Calculated properties

According to r2SCAN+rVV10, the cesium indium niobium chloride CsInNbCl₆ [C2/c] has a site moments (Nb) of 0.63 μB. At the r2SCAN level, Sc8As4S3 [C2/m] shows a volume of 20.1 Å³ per atom.